Computed values

compound & space group & functional & result \\
\hline
In3GaPSb3 & Amm2 & WC & volume of the conventional unit cell 497.3 Å³; number of formula units Z 2; volume per atom 31.08 Å³ \\
Sn₃Ge₂ & #44 & r2SCAN & volume of the conventional unit cell 599.3 Å³; number of atoms in the cell 20 \\
ZnSiO₃ & #8 & SevenNet-l3i5 (machine-learned potential) & volume of the conventional unit cell (Z = 4) 215.1 Å³ \\
In₂PtMg₆ & #189 & r2SCAN & volume of the conventional unit cell 190.3 Å³; number of atoms in the cell 9; volume per atom 21.15 Å³ \\